DFT results

compound & symmetry & theory & remark & result \\
\hline
KRbS & Pnma & HSEsol & - & cell volume V 376.9 Å³; number of atoms in the cell 12 \\
Mg3CoSi2O8 & Pmc21 & PBEsol & - & unit cell volume 289.1 Å³; number of atoms in the cell 28 \\
cubic perovskite TiPbO$_{3}$ & - & PET-MAD-S 1.6+D3(BJ) (machine-learned potential) & - & cell volume (5 atoms) 60.28 Å³ \\
Mn2O(AsO4) & C2/c & r²SCAN+U & - & unit cell volume (32 atoms) 385.6 Å³ \\
FeHgO$_{3}$ & R-3c & r2SCAN & - & conventional cell volume (hexagonal axes) 327.3 Å³; number of formula units Z 6 \\
Ti6Ga2O & Fm-3m & MS2 & - & unit-cell volume (Z = 4) 528.2 Å³ \\
Ga5AlAs6 & P31m & GFN1-xTB (tight binding) & - & cell volume (Z = 1) 283.4 Å³; volume per atom 23.62 Å³ \\
alpha-As & - & PBE & - & conventional cell volume (hexagonal axes) 136.7 Å³; number of atoms in the cell 6 \\
Eu$_{3}$BaH$_{4}$Cl$_{4}$ & I4mm & PET-OMat-S (machine-learned potential) & - & conventional cell volume 484.3 Å³; number of atoms in the cell 24 \\
Heusler VNi2Sn & Fm-3m & PET-OMat-S (machine-learned potential) & not the ground state & volume of the conventional unit cell (Z = 4) 220.4 Å³ \\
ScNi4Al8 & I4/mmm & PBE & - & volume of the conventional unit cell (Z = 2) 367.6 Å³ \\
GaAl5P4N2 & Cm & r2SCAN & - & unit cell volume 399.3 Å³; number of formula units Z 2 \\
ZrSc$_{2}$ZnN$_{4}$ & I-4 & PBEsol & - & conventional cell volume (16 atoms) 221.4 Å³ \\
orthorhombic perovskite TiBaO$_{3}$ & - & r²SCANh & - & unit cell volume (Z = 2) 129.4 Å³ \\
Al$_{3}$Mn$_{2}$Mg$_{3}$ & P4/mmm & r2SCAN & - & unit cell volume 136.2 Å³; number of atoms in the cell 8 \\
Ru$_{4}$WTi$_{5}$ & P4/mmm & PET-OMAD-S (machine-learned potential) & - & volume of the unit cell 143.8 Å³; number of atoms in the cell 10 \\
BaSrTi2O6 & I4mm & PBEsol & - & unit cell volume 244.9 Å³; number of atoms in the cell 20 \\
InScF6 & P-3m1, No. 164 & PBE & - & unit-cell volume 103.4 Å³; number of formula units Z 1 \\
SrPtZnAl2 & I4mm & PET-OMat-S (machine-learned potential) & - & conventional cell volume 206.9 Å³; number of formula units Z 2; volume per atom 20.69 Å³ \\
Al$_{6}$InN$_{7}$ & R3m & r2SCAN & - & unit cell volume (hexagonal axes) 466.7 Å³; number of atoms in the cell 42 \\
Sn$_{7}$Ge & Cm & SOGGA & - & cell volume V (16 atoms) 524.7 Å³; volume per atom 32.79 Å³ \\
LiSiPS & Pca2$_{1}$ & r2SCAN & - & unit cell volume 309.6 Å³; number of formula units Z 4 \\
W4Mo3 & R-3m & PBEsol & - & unit cell volume (hexagonal axes, Z = 3) 326.3 Å³ \\
CsCl-type AgLi & Pm-3m & r2SCAN & - & cell volume V (2 atoms) 31.14 Å³ \\
Fe2MnNi & Fm-3m & rVV10 & - & unit cell volume (16 atoms) 185.5 Å³ \\
Hf$_{8}$GeC$_{3}$N$_{16}$ & P-3m1 & r²SCANh & - & cell volume V (Z = 1) 355.3 Å³; volume per atom 12.69 Å³ \\
USm$_{2}$Cs$_{2}$Se$_{6}$ & C2/m & r²SCAN+rVV10 & - & unit cell volume 782.3 Å³; number of atoms in the cell 22 \\
NbW & Cmmm & vdW-DF-cx & - & volume of the unit cell 65.96 Å³; number of formula units Z 2 \\
GaCuSTe & Pm & PBE+D3(BJ) & - & volume of the unit cell 189.3 Å³; number of formula units Z 2 \\
Os$_{2}$Si$_{3}$ & Pbcn & revPBE & - & unit-cell volume (Z = 8) 574.8 Å³; volume per atom 14.37 Å³ \\
NbHf$_{2}$B$_{6}$ & P6/mmm & PBEsol & - & unit-cell volume 85.78 Å³; number of formula units Z 1 \\
spinel CdCr2Se4 & Fd-3m & PBEsol & - & volume of the conventional unit cell (Z = 8) 1220 Å³; volume per atom 21.79 Å³ \\